First-principles data

CaSeO4 (calcium selenate) (C2/c, no. 15)
functional: r2SCAN
density: 4.60 g/cm³
energy above the convex hull of competing phases: 320 meV per atom
energy of cohesion: 4.16 eV per atom
experiment: CaSeO4 (tetragonal, I41/a): density 3.93 g/cm³

Br6 Cs2 Mo1 Rb1 (Fm-3m, no. 225)
functional: r2SCAN+U+rVV10 shifted to the HSE06 gap
direct absorption onset at α = 10 μm⁻¹: 4.50 eV
optical absorption coefficient for vertical transitions at a wavelength of 589 nm: 0.00 per μm
theoretical maximum power conversion efficiency of a 0.5 μm thick solar cell from direct absorption: 0.1 %

B2 N1 P1 (P-4m2, no. 115)
functional: r2SCAN
lowest zone-center optical phonon frequency (negative if imaginary): 269.8 1/cm
direction-averaged lattice contribution to the thermal conductivity at 300 K: 77.97 W/m·K
lattice thermal conductivity κ⊥ (normal to c) at 300 K: 85.73 W/m·K
c-axis κ_lat at 300 K: 62.46 W/m·K
direction-averaged lattice contribution to the thermal conductivity at 300 K with every element isotopically pure: 82.13 W/m·K

C7H11NO3S (Cc, no. 9)
functional: r2SCAN+rVV10
modulus of elasticity in shear: 7.1 GPa
modulus of elasticity in tension: 18.6 GPa
Poisson's ratio (μ): 0.30
density: 1.67 g/cm³
bulk modulus −V(∂P/∂V): 15.3 GPa
universal anisotropy index A^U: 1.6

Al2 O6 Se1 (P4_2/mnm, no. 136), temperature: 300
functional: Boltzmann equation in r2SCAN
average lattice thermal conductivity at 300 K (r2SCAN): 37.9 W/m·K
lowest directional κL at 300 K (r2SCAN, phonon BTE): 35.57 W/m·K
lattice thermal conductivity anisotropy ratio κ_max/κ_min at 300 K (BTE, r2SCAN): 1.19
average relative linewidth ⟨Γ/ω⟩ at 300 K from the r2SCAN phonon Boltzmann equation: 0.63 %
fraction of the phonon thermal conductivity carried by interband tunneling at 300 K (r2SCAN BTE): 1.43 %

Cr1 Mo4 Ta3 (P4/mmm, no. 123), (110) surface plane, 8.9 Å thick
functional: HSEsol
remark: doubtful: it includes the strain energy of another functional's geometry
surface energy γ: 3.17 J m-2

spinel Y2MgS4, point defect Y_i
functional: HSE06
remark: further charges may be stable
triple donor level (2+/3+) above Ev: 2.17 eV
triple donor level (2+/3+) below Ec: 0.61 eV
double donor level (+/2+) above Ev: 2.51 eV
double donor level (+/2+) below Ec: 0.27 eV

Ga3 O7 V1 (R3m, no. 160), (11-20) surface plane, terminated by GaO over O, from the bulk band edges
functional: HSE06
valence band maximum below the vacuum level: 9.11 eV

ordered Mg0.5Zn0.5Se (P3m1, no. 156)
functional: r2SCAN
m*_DOS (electrons): 0.14 m_0
conduction band effective density of states Nc at 300 K: 1.4e+18 cm⁻³
spacing of the two lowest CBs: 2.65 eV
hole mass: 1.6 m_0
hole density-of-states effective mass: 3.2 m_0
VB effective density of states at 300 K: 1.4e+20 cm⁻³

α-mercuric iodide (P4_2/nmc, no. 137)
functional: r2SCAN and r2SCAN+rVV10
electronic part of the relative permittivity (εel): 5.49
real part of the refractive index: 2.34
birefringence magnitude: 0.098
sub-bandgap reflectance: 0.161
electronic polarizability αe: 17.3 Å³ per formula unit
largest ωLO among the polar modes: 133 1/cm
experiment: refractive index 2.5 (at 589 nm), size of the birefringence 0.293 (tetragonal, at 589 nm)

half-Heusler ZrCoBi, +1% [110] uniaxial strain
functional: LDA
cell volume per atom: 19.0 Å3/atom

O5 Ru2 (C2/c, no. 15)
functional: r2SCAN
magnetic moment: 0.00 Bohr magnetons per atom

YB3O6 (Ibam), interstitial Y
functional: r2SCAN with HSE06 band edges
ZPL for capture of a valence-band hole (initial charge state 0): 5.08 eV
reorganization energy for hole capture by the q = 0 defect: 1.11 eV
average phonon energy for hole capture in charge state 0: 69 meV
lower-bound Huang-Rhys factor for capture of a hole by the defect with charge 0: 16.1
classical barrier ΔEb for non-radiative hole capture in the 0 charge state: 3.53 eV
vertical emission energy for radiative hole capture by the 0 state: 3.97 eV

As1 O5 Te1 (C2/c, no. 15)
functional: r2SCAN
average Bader volume per As atom: 7.9 Å3
average Bader volume per Te atom: 10.8 Å3
average Bader volume per O atom: 16.2 Å3

pyrochlore Lu2V2O7 (Fd-3m)
functional: r2SCAN+U
one-dimensional rms displacement of Lu atoms at 0 K: 0.037 Å
one-dimensional rms displacement of V atoms at 0 K: 0.042 Å
one-dimensional rms displacement of O atoms at 0 K: 0.057 Å

Ga2 Ge1 S1 (I-42d, no. 122), p-type conduction
functional: r2SCAN + spin-orbit coupling
remark: The undoped crystal's own electrons and holes change the coefficient by 10 μV/K or more up to 10¹⁸ per cm³ at 900 K, and the second set's often at heavier doping and lower temperature too. Those values hang on the gap, and on giving electrons and holes the same relaxation time. r2SCAN usually makes a gap too narrow. HSE06 gives these bands a gap of 1.54 eV
maximum PF/τ at 300 K: 28 ×10¹⁰ W/(m K² s)
maximum PF/τ at 600 K: 65 ×10¹⁰ W/(m K² s)
maximum PF/τ at 900 K: 93 ×10¹⁰ W/(m K² s)

ScMg3In (R3m)
functional: r2SCAN
interband imaginary permittivity ε″ at 0.5 eV: 105
interband imaginary permittivity ε″ at 0.75 eV: 48
interband imaginary permittivity ε″ at 1 eV: 33
interband imaginary permittivity ε″ at 1.25 eV: 37
interband imaginary permittivity ε″ at 1.5 eV: 27
interband imaginary permittivity ε″ at 2 eV: 22

Cu1 Pt1 Sc3 (P2/m, no. 10)
functional: vdW-DF3-opt2
D(E) averaged from about 0.2 eV below to about 0.2 eV above EF: 0.949 states/eV per atom

Hf1 Mg1 Pd4 Zn2 (P4/mmm, no. 123)
functional: r2SCAN
11 component of the elastic stiffness tensor in Voigt notation: 233 GPa
12 component of the elastic stiffness tensor in Voigt notation: 69.7 GPa
13 component of the elastic stiffness tensor in Voigt notation: 128 GPa
33 component of the elastic stiffness tensor in Voigt notation: 188 GPa
44 component of the elastic stiffness tensor in Voigt notation: 58.2 GPa
66 component of the elastic stiffness tensor in Voigt notation: 2.4 GPa

In2 Nb4 Ta5 (C2/m, no. 12)
functional: r2SCAN
unscreened intraband plasma energy: 3.58 eV
minimum unscreened ħω_p over polarizations: 2.32 eV
energy of the lowest plasmon mode: 20.06 eV
Q_LSP (−ε′/ε″) at 633 nm: 0.07
solar absorptance of an opaque sample: 39 %
T_vis of a 10 nm film: 21 %

Ba2CeUO6 (I4/m)
functional: r2SCAN+U
conduction-band effective mass: 2.40 m_0

Hf1 Mn1 Sb2 (P-3m1, no. 164), (10-10) surface plane, 10.3 Å thick
functional: BLYP
remark: doubtful: it includes the strain energy of another functional's geometry
surface energy γ: 0.51 J m-2

PbFCl-type NdSF
functional: r2SCAN
mean atoms-in-molecules (AIM) charge on Nd: 2.13 e
mean atoms-in-molecules (AIM) charge on S: -1.29 e
mean atoms-in-molecules (AIM) charge on F: -0.84 e

C12H16Br4CuN2 (P-1, no. 2)
functional: r2SCAN+rVV10
hull distance: 140 meV per atom
energy of cohesion: 4.45 eV per atom
density: 2.22 g/cm³

amorphous Zr2Al2O7, point defect Br_i, site-averaged, EF at the VBM, relative to solid Br2
functional: r2SCAN
remark: the same calculation in HSE06 failed its lab check; a learned potential made the glass
E_f (q = +1): 1.79 eV
E_f (q = 0): 3.11 eV
E_f (q = -1): 3.98 eV

ordered Cd0.5Zn0.5Te (R3m, no. 160), electron carriers
functional: HSE06 + spin-orbit coupling
Seebeck coefficient (1e+18 cm⁻³ doping, 600 K): -309 uV/K
Seebeck coefficient (1e+19 cm⁻³ doping, 600 K): -136 uV/K
Seebeck coefficient (1e+20 cm⁻³ doping, 600 K): -46 uV/K

Cr1 Mo1 Nb1 Ta1 (F-43m, no. 216)
functional: r2SCAN
C_abs/V of a small sphere in water (400–700 nm): 10 μm²/μm³
C_abs/V of a small sphere in water (700–1350 nm): 4.7 μm²/μm³

ordered Sr0.5Ca0.5B6 (P4/mmm, no. 123)
functional: r2SCAN
spectral reflectance R(λ) at 450 nm: 34 %
spectral reflectance R(λ) at 550 nm: 30 %
spectral reflectance R(λ) at 633 nm: 28 %
spectral reflectance R(λ) at 650 nm: 28 %

Au1 Fe4 Ti5 (P4/mmm, no. 123)
functional: PBEsol
D(E) averaged from about 0.2 eV below to about 0.2 eV above EF: 0.466 states/eV per atom
Voigt–Reuss–Hill shear modulus: 78.36 GPa
E_VRH: 207.2 GPa
single-crystal elastic constant C11: 344.0 GPa
single-crystal elastic constant C12: 105.5 GPa
single-crystal elastic constant C13: 139.0 GPa

Sr3(BO3)2 (strontium orthoborate) (C2/m, no. 12)
functional: r2SCAN
EFG Vzz (B): 2.68 ×10²¹ V/m²
ηQ(B): 0.12
modulus of the boron nuclear quadrupole coupling e²Qq/h: 2.63 MHz
highest B NQR frequency: 1.32 MHz

Al2 Cr1 Ni1 Rh2 Ti2 (P-4m2, no. 115)
functional: r2SCAN
spectral reflectance R(λ) at 450 nm: 47 %
spectral reflectance R(λ) at 550 nm: 50 %
spectral reflectance R(λ) at 633 nm: 53 %
spectral reflectance R(λ) at 650 nm: 53 %

Ni1 Pd1 Zr4 (Cmmm, no. 65)
functional: r2SCAN
C_abs/V of a small sphere in water (400–700 nm): 14 μm²/μm³
C_abs/V of a small sphere in water (700–1350 nm): 3.7 μm²/μm³